Crystal & Space group & Theory & Result \\
\hline
AuAgSb & F-43m & DFT-r2SCAN & mean Bader basin volume (Ag) 20.0 Å³; mean Bader basin volume (Au) 22.5 Å³; mean Bader basin volume (Sb) 25.7 Å³ \\
Mn₇TiP₁₂O₄₈ & P1 & r2SCAN+U & mean Bader basin volume (Mn) 6.5 Å³; mean Bader basin volume (Ti) 6.8 Å³; mean Bader basin volume (P) 2.7 Å³; mean Bader basin volume (O) 14.5 Å³ \\